First-principles data

r2SCAN predicts that 6H-perovskite CaBa3Sb2O9 has a unit cell volume of 933.0 Å³, a number of formula units Z of 4 and a volume per atom of 15.55 Å³. LDA predicts that V7Ru in Im-3m has a unit cell volume of 201.1 Å³ and a number of formula units Z of 2. B1WC predicts that rhombohedral Pb3HgSe3Te in R3m has a unit cell volume (hexagonal axes) of 719.5 Å³ and a number of atoms in the cell of 24. vdW-DF gives orthorhombic tin telluride in Fmmm a unit cell volume (16 atoms) of 616.8 Å³. r2SCAN gives cubic BeRu2Zr in Fm-3m a unit cell volume (Z = 4) of 227.2 Å³. r2SCAN gives monoclinic Zn8Hg2S2Te3Se5 in C2 a unit cell volume of 998.0 Å³ and a number of atoms in the cell of 40. PBEsol predicts that cubic Li9NS3 in Pm-3m has a unit cell volume of 162.3 Å³ and a number of formula units Z of 1. PBE gives rhombohedral NbVCB in R3m a unit cell volume (hexagonal axes) of 127.0 Å³ and a number of formula units Z of 3. r2SCAN predicts that orthorhombic BeSiN2 in Pna21 has a unit cell volume of 133.3 Å³, a number of atoms in the cell of 16 and a volume per atom of 8.330 Å³. r2SCAN gives Ni4CuAl3 in P4/mmm a unit cell volume of 92.02 Å³, a number of atoms in the cell of 8 and a volume per atom of 11.50 Å³. PBEsol gives SrMgAg2Si2 in C2/m a unit cell volume (12 atoms) of 241.7 Å³ and a volume per atom of 20.14 Å³. r2SCAN gives tetragonal ZrCdN2 in I41/amd a unit cell volume of 208.0 Å³ and a number of formula units Z of 4.